Computed values

1. ZrNbC2 (space group R-3m), spin-orbit: if heavy: anisotropic Eliashberg theory in r²SCAN r2SCAN superconducting critical temperature from the anisotropic Eliashberg equations with any spin–orbit coupling (SOC) correction applied 6.8 K
2. Y3S4 (space group Cmmm): anisotropic Eliashberg theory in r²SCAN r2SCAN superconducting critical temperature from the anisotropic Eliashberg equations with any spin–orbit coupling (SOC) correction applied 0.1 K
3. Zr4Rh7Ge6 (space group Im-3m): anisotropic Eliashberg theory in r²SCAN r2SCAN superconducting critical temperature from the anisotropic Eliashberg equations with any spin–orbit coupling (SOC) correction applied 0.0 K
4. Ti3ON3 (space group I-43m): anisotropic Eliashberg theory in r²SCAN r2SCAN superconducting critical temperature from the anisotropic Eliashberg equations with any spin–orbit coupling (SOC) correction applied 3.4 K